Ni2In-type calcium difluoride in P63/mmc, no. 194; r2SCAN; total magnetic moment per formula unit: 0.00 μB
VTi2WO8 in Pm, no. 6; LDA+U (remark: another spin order may be lower); total spin moment: 2.07 μB per formula unit
NbRuO5 in P-1, no. 2; HSE06+D3; total magnetic moment: 0.00 μB per formula unit
Ga6Co5 in Immm, no. 71; PBEsol; total spin moment: 0.00 μB per formula unit
PtPd2Co2Fe5 in Amm2, no. 38; PBEsol (remark: another spin order may be lower); magnetic moment per formula unit: 18.42 μB
VHfSe2S2 in P3m1; LDA (remark: another spin order may be lower); total magnetic moment: 1.03 μB per formula unit
V3SnAg2O8 in Cc, no. 9; PBE+U; total spin moment: 0.00 μB/formula unit
Ni5MnSb2 in P4/nmm, no. 129; PBE; net magnetic moment: 0.00 μB per formula unit
Al32AsP31 in Pm, no. 6; r2SCAN; total spin moment: 0.00 μB per formula unit
Fe8Zr2Si3Ge in Amm2, no. 38; HISS (remark: another spin order may be lower); magnetic moment per formula unit: 22.63 μB
WCrSi4N8 in Pm, no. 6; r2SCAN; net magnetic moment per formula unit: 0.00 μB
SnCF8 in P-42m, no. 111; r2SCAN+rVV10; net moment: 0.00 μB/formula unit
Pb2RuI6 in P21/c; r2SCAN+rVV10; magnetic moment per formula unit: 0.00 μB
La2Sb in I4/mmm, no. 139; r2SCAN (remark: the magnetic order is undecided); net moment: 0.86 μB per formula unit
CuCo2As2O8 in P-1, no. 2; r2SCAN+U; net magnetic moment per formula unit: 0.00 μB
CrBa3Se5 in P63/mcm, no. 193; r2SCAN+U; net magnetic moment: 0.00 μB/formula unit